Calculated properties

DFT (r2SCAN) run on ZnGaAlO4 in Imma, orthorhombic, (100) facet, terminated by a half layer of O, with a half layer of Al, a half layer of O and ZnGaO2 beneath finished: outward relaxation of surface O atoms relative to the slab center = 0.12 Å
DFT (r2SCAN) run on Ag6BiF12 in P-1, triclinic, (001) facet, Ag-terminated, with F and AgF beneath finished: outward relaxation of surface Ag atoms relative to the slab center = -1.28 Å
DFT (r2SCAN) run on InAl3N4 in Cm, monoclinic, (010) facet, InAl3N4-terminated, with InAl3N4 beneath finished: outward relaxation of surface In atoms relative to the slab center = 0.11 Å
DFT (r2SCAN) run on alpha-dimagnesium tricarbide, (011) facet, Mg-terminated, with C beneath finished: outward relaxation of surface Mg atoms relative to the slab center = -0.28 Å
DFT (r2SCAN) run on Zr3AuIn2 in P4/mmm, (100) surface, ending in half a plane of AuIn2 over 3 Zr finished: outward relaxation of surface Au atoms relative to the slab center = -0.01 Å, outward relaxation of surface In atoms relative to the slab center = -0.09 Å
r2SCAN+U run on Na3CoO3 in P-1, (11-2) surface, ending in Na over O finished: outward relaxation of surface Na atoms relative to the slab center = -0.28 Å
r2SCAN+rVV10 run on Ba3PN in P63/mmc, (0001) surface, ending in half a plane of N over Ba3P finished: outward relaxation of surface N atoms relative to the slab center = 0.01 Å
DFT (r2SCAN) run on X1-yttrium monosilicate, (010) facet, O-terminated, with Y2O2 beneath finished: outward relaxation of surface O atoms relative to the slab center = -0.13 Å